Simulation summary

LaHg3Al (space group No. 107) was studied in r2SCAN, where its unit cell volume (10 atoms) equals 241.4 Å³.

Within MACE-MPA-0 (machine-learned potential), SnNiSb (space group No. 216) is found to have a unit cell volume of 261.3 Å³ and a number of formula units Z of 4.

HfZrTaTe6 (space group No. 8) was studied in r²SCAN+rVV10, where its volume of the unit cell (Z = 2) equals 530.1 Å³.

Li4HF3 (space group No. 221) was studied in r2SCAN, where its volume of the unit cell (8 atoms) equals 63.91 Å³ and its volume per atom equals 7.989 Å³.

Zr2TiO3 (space group P-62m) was studied in r²SCAN+U, where its unit-cell volume equals 73.14 Å³, its number of formula units Z equals 1 and its volume per atom equals 12.19 Å³.

LaTaCuSi (space group Pmma) was studied in r2SCAN, where its unit cell volume equals 326.4 Å³ and its number of atoms in the cell equals 16.

Cd3HgTe4 (space group No. 221) was studied in LDA, where its conventional cell volume equals 210.7 Å³ and its number of formula units Z equals 1.

K2TlSbCl6 (space group No. 146) was studied in r²SCAN+rVV10, where its unit-cell volume (hexagonal axes, Z = 3) equals 972.3 Å³.

Within PBEsol, Ir5Pd (space group No. 123) is found to have a cell volume (6 atoms) of 84.93 Å³ and a volume per atom of 14.16 Å³.

Within PBE+D3, monoclinic TaNi3 is found to have a unit cell volume (16 atoms) of 192.0 Å³.

Within HSE06, LaPtGe (space group No. 43) is found to have a unit cell volume of 551.3 Å³ and a number of atoms in the cell of 24.

Within PBEsol, TaNbN2 (space group No. 187) is found to have a cell volume (4 atoms) of 41.75 Å³ and a volume per atom of 10.44 Å³.

seifertite (SiO2) (space group Pbcn) was studied in CHGNet 0.3.0+D3(BJ) (machine-learned potential), where its volume of the conventional unit cell (12 atoms) equals 92.57 Å³.

Within PBEsol, Ga2AlN3 (space group No. 44) is found to have a conventional cell volume (12 atoms) of 132.9 Å³.

Within SOGGA11-X, Cs2NaIrO6 (space group No. 225) is found to have a volume of the conventional unit cell of 664.8 Å³, a number of atoms in the cell of 40 and a volume per atom of 16.62 Å³.

Within PBEsol, AlAs (space group Pa-3) is found to have a volume of the unit cell (16 atoms) of 335.3 Å³.